r²SCAN gives Mg$_{4}$MnNb$_{3}$N$_{8}$ (space group R$\bar{3}$m, No. 166) an interband ε$_{2}$ at 3 eV of 6.7 and an interband ε$_{2}$ at 5 eV of 4.5.

r²SCAN predicts that a neutral Cs vacancy (13-fold site) in Cs3Na3As2 (space group R-3m) (32-atom cell) has an average outward breathing displacement of the defect's nearest neighbours of -0.253 Å and a greatest distance moved by any host atom of 1.191 Å.

r2SCAN+U gives dicalcium manganate (Ca$_{2}$MnO$_{4}$) (space group I4$_{1}$/acd, No. 142) a rigidity modulus of 85 GPa and an E of 215 GPa.

r²SCAN gives a (1 0 2)-oriented CdSiN$_{2}$ surface (space group I$\bar{4}$2d, No. 122) (terminated by N over Cd$_{2}$Si$_{2}$N$_{2}$) an occupied surface-state energy relative to the VBM of 0.66 eV, an empty surface state depth below E$_{C}$ of 0.15 eV and a mean tensile surface stress (τ$_{11}$ + τ$_{22}$)/2 of -0.5 N/m.

r²SCAN gives ScIr$_{2}$O$_{6}$ (space group P$\bar{3}$1m, No. 162) a heat of formation of -1.60 eV/atom.

r²SCAN predicts that Rb2LaSmO4 (space group P2/m) (remark: 4f levels left out) has an energy above hull (E$_{hull}$) of 5 meV per atom and a calculated density of 5.74 g/cc.

r2SCAN with HSE06 band edges predicts that Be on Al's site in AlN (space group P42/mnm) (remark: further charges may be stable) has an ε(0/−1) − E$_{v}$ of 1.54 eV and an E$_{c}$ − ε(0/−1) of 3.66 eV.

r²SCAN predicts that Hf$_{4}$ZnSnC$_{2}$ (space group P$\bar{6}$m2, No. 187) has an electric field gradient V$_{zz}$ at Zn of -12.6 ×10²¹ V/m², a η$_{Q}$(Zn) of 0.00, a Zn NQCC (absolute value) of 37.1 MHz, a highest pure quadrupole resonance frequency of zinc of 11.1 MHz, an electric field gradient V$_{zz}$ at Sn of -29.7 ×10²¹ V/m² and a η$_{Q}$(Sn) of 0.00.

r2SCAN+U predicts that CaCu$_{3}$Ni$_{4}$O$_{12}$ (space group Im$\bar{3}$, No. 204) has a reflectance (λ = 450 nm) of 36 %, a reflectance (λ = 550 nm) of 29 %, a reflectance (λ = 633 nm) of 36 % and a reflectance (λ = 650 nm) of 37 %.

Stillinger-Weber (force field) gives ZnCd4S2Se3 (space group R3m) (+1% biaxial strain in the (0001) plane) a min. optical phonon freq. at Γ (imag. as negative) of 43.71 cm-1.

r2SCAN with HSE06 band edges predicts that the Al$_{2}$O$_{3}$–crystalline Al$_{3}$V interface, with 7 interfacial O atoms per nm² (remark: a learned potential made the glass; doubtful) has a Φ$_{Bp}$ of 4.733 eV.

r²SCAN gives Y$_{2}$ON (space group C2/c, No. 15) an average Bader volume per Y atom of 13.6 Å^3, an average Bader volume per O atom of 13.9 Å^3 and an average Bader volume per N atom of 15.7 Å^3.

LDA gives a lead-on-gallium substitution ($\mathrm{Pb_{Ga}}$) (site 2 of 2) in CaGa$_{4}$O$_{7}$ (space group C2/c, No. 15) (1 out of 8) (remark: doubtful: it includes the strain energy of another functional's geometry) a ΔE$_{sub}$ of 3.73 eV.

r²SCAN gives Ni$_{3}$Pd$_{9}$B$_{2}$ (space group P$\bar{3}$m1, No. 164) a calculated density of 9.96 g/cc, an energy above the lowest-energy combination of other phases of 160 meV per atom, a crystal binding energy relative to isolated atoms of 4.55 eV/atom and a Fermi-level density of states of 0.45 per eV per atom.

r2SCAN+rVV10 with HSE06 band edges predicts that hydrogen at an interstitial site ($\mathrm{H_{i}}$) in germanium monoxide (GeO) (space group Pca2$_{1}$, No. 29) (in the growth limit that most favours this defect) (remark: further charges may be stable) has a formation energy in the +1 charge state with the Fermi level at the valence band maximum of 0.71 eV and a formation energy in the -1 charge state with the Fermi level at the valence band maximum of 3.03 eV.

r²SCAN gives MgSi2O5 (space group Pnna) a calculated density of 2.32 g/cc and a crystal binding energy relative to isolated atoms of 6.16 eV/atom.

r2SCAN+SOC predicts that holes in magnesium tantalate (MgTa$_{2}$O$_{6}$) (space group P4$_{2}$/mnm, No. 136) has a maximum power factor divided by relaxation time at 300 K of 5.9 ×10¹⁰ W/(m K² s), a maximum power factor divided by relaxation time at 600 K of 15 ×10¹⁰ W/(m K² s) and a maximum power factor divided by relaxation time at 900 K of 26 ×10¹⁰ W/(m K² s).

HSE predicts that ordered Mg$_{0.5}$Zn$_{0.5}$SiSb$_{2}$ (space group I$\bar{4}$, No. 82) has a theoretical band gap of 1.13 eV.

HSE06+SOC gives the junction between In$_{0.1875}$Al$_{0.6875}$Ga$_{0.125}$As$_{0.75}$Sb$_{0.25}$ and Al$_{0.375}$In$_{0.625}$As, (001) orientation, at the in-plane lattice constant of InP a conduction band discontinuity ΔE$_{c}$ (positive if higher in Al0.375In0.625As) of -0.530 eV, a valence band discontinuity ΔE$_{v}$ (positive if higher in In$_{0.1875}$Al$_{0.6875}$Ga$_{0.125}$As$_{0.75}$Sb$_{0.25}$) of 0.106 eV, a theoretical bandgap of In$_{0.1875}$Al$_{0.6875}$Ga$_{0.125}$As$_{0.75}$Sb$_{0.25}$ of 1.572 eV and a theoretical bandgap of Al0.375In0.625As of 1.149 eV.

r²SCAN gives ScPd$_{5}$In$_{2}$ (space group I4/mmm, No. 139) a cell parameter a of 4.185 Å and a unit-cell edge length c of 15.14 Å.

r2SCAN+rVV10 gives BaCu2AlSe4 (space group I222) a volume-normalised absorption cross-section of a small spherical particle in water over 400–700 nm of 3.2 μm²/μm³ and a volume-normalised absorption cross-section of a small spherical particle in water over 700–1350 nm of 8.8 μm²/μm³.

r²SCAN gives ScPt$_{2}$Al (space group Fm$\bar{3}$m, No. 225) a real dielectric function ε$_{1}$(633 nm) of -9.3 and an optical dielectric constant (imaginary part, 633 nm) of 4.5.

HSE predicts that SrAlF$_{6}$ (space group R$\bar{3}$m, No. 166) has a theoretical single-spin-channel band gap of 10.78 eV.

r²SCAN predicts that ScHfZr$_{2}$O (space group P4/mmm, No. 123) has a width of the energy range where the principal components of Re ε differ in sign of 0.00 eV and an interband ε$_{2}$ averaged over 800–2500 nm of 34.